{"compound": "Ta3Sb4", "space_group": "P63/m", "method": "r²SCAN+rVV10", "total spin moment [μB per formula unit]": 0.00}
{"compound": "K3YIr2O9", "space_group": "P63/mmc", "method": "r²SCAN", "total spin moment [μB per formula unit]": 0.00}
{"compound": "NiO", "space_group": "Fm-3m", "method": "DFT-LDA", "remark": "not the ground state", "total spin moment [μB per formula unit]": 0.00}
{"compound": "Ba3Ir2O9", "space_group": "P6_3/mmc, No. 194", "method": "r²SCAN", "total spin moment [μB per formula unit]": 0.00}